Formula & Space group & Functional & Site-resolved spin magnetic moment of Co [Bohr magnetons] \\
\hline
YCo3B2 & P6/mmm, no. 191 & BLYP & 0.00 \\